Computed values

compound, space group, system, method, γ [mJ/(mol K²)]
CuNiRh4, #156, -, PBEsol+DMFT, 44.130
PdTa, #221, -, PBEsol+DMFT, 5.636
Rh2HfAs2, #164, -, PBEsol+DMFT, 5.280
anti-CdI2-type dititanium oxide (Ti2O), -, "+1% uniaxial strain along [0001], other dimensions held", PBEsol+DMFT, 3.048
TiAs, P-6m2, -2% biaxial strain in the (0001) plane, PBEsol+DMFT, 10.162
Ni5Co, #189, +1% biaxial strain in the (0001) plane, PBEsol+DMFT, 148.62
AuNbTi (001), #129, 9.2 Å film, PBEsol+DMFT, 11.043
V3B4, Immm, -3% uniaxial strain along [001], PBEsol+DMFT, 8.015
GaCu2AuS4, #121, -2% biaxial strain in the (001) plane, PBEsol+DMFT, 16.272
NbTiSr2O6, #87, -, PBEsol+DMFT, 8.17
PdCo3GeSi3, R3, -, PBEsol+DMFT, 10.384
SnCo, #194, -, PBEsol+DMFT, 5.444
Ga3FeMg2 (110), #63, 9.0 Å film, PBEsol+DMFT, 30.564
Co8Ti, #139, -, PBEsol+DMFT, 101.70
SnRuMnTi, #216, -, PBEsol+DMFT, 22.552
Al4MoLa, #51, -, PBEsol+DMFT, 8.670